CaCu2Pt [R3m, #160]
functional: r2SCAN+rVV10
calculated bandgap: 0.0 eV

As2Hf3Mo3P [P-62m, #189]
functional: DFT-r2SCAN
mean atomic volume: 16 Å3/atom

La2Rh3Bi5 [Cmc21]
functional: r2SCAN+rVV10
Fermi-level DOS projected onto La 5d orbitals (per eV per La atom): 0.29
Fermi-level DOS projected onto La 4f orbitals (per eV per La atom): 0.073
Fermi-level DOS projected onto Rh 4d orbitals (per eV per Rh atom): 0.42
Fermi-level DOS projected onto Bi 6s orbitals (per eV per Bi atom): 0.058
Fermi-level DOS projected onto Bi 6p orbitals (per eV per Bi atom): 0.28

KTbS2 [R-3m], P on S's site
functional: r2SCAN+rVV10 with HSE06 band edges
remark: further charges may be stable; 4f levels left out
charge-state transition level (2+/3+) referenced to the VBM: 0.52 eV
charge-state transition level (2+/3+) under the CBM: 2.67 eV
charge-state transition level (-/0) referenced to the VBM: 1.49 eV
charge-state transition level (-/0) under the CBM: 1.70 eV

Ga3IrLa2Pt4 [P-4m2, #115]
functional: DFT-r2SCAN
bare conduction-electron plasma energy Ep: 3.36 eV
lowest principal unscreened plasma frequency: 2.52 eV
energy of the lowest-lying plasmon: 13.51 eV
localised surface plasmon Q factor (−ε1/ε2) for 633 nm light: 0.34
total solar absorptance of an opaque surface: 41 %
T_vis of a 10 nm film: 30 %

Mg3Zn4Zr [P4/mmm, #123]
functional: DFT-r2SCAN
incompressibility: 72 GPa

Al3As2In2P3 [Cm, #8], substitutional tin on the phosphorus site (next to 4 Al), x_Sn = 16.7%
functional: DFT-r2SCAN
lattice parameter a: 13.68 Å
b-axis lattice constant: 4.051 Å
lattice constant c: 10.07 Å
⟨d⟩ from the doped site to its 4 NNs: 2.644 Å
atomic volume change ΔΩ/Ω0: 4.113 %

CdMgS4Zn2 [Cm, #8], (001) in-plane biaxial strain of +0.8%
functional: DFT-PBEsol
mean atomic volume: 21 Å3/atom

monoclinic ZrO2 [P21/c], La on Zr's site next to Ti on Zr's site
functional: PBE0
remark: the host may rearrange around La_Zr–Ti_Zr(+1)
binding energy ((La_Zr–Ti_Zr)• from La_Zr× + Ti_Zr•, positive means attraction): 0.57 eV

ITe [P-1, #2]
functional: rev-vdW-DF2
remark: doubtful: it relaxed to a cell whose proportions differ from the given one's by over 8%
directionally averaged hole effective mass (harmonic mean): 0.809 m_0

antiperovskite Fe3RhN [Pm-3m], (111) surface, ending in N over Fe3Rh
functional: DFT-r2SCAN
electron work function: 5.7 eV

Ba3CaO9Sn2 [P-3m1, #164]
functional: DFT-HSE06
calculated bandgap: 0.0 eV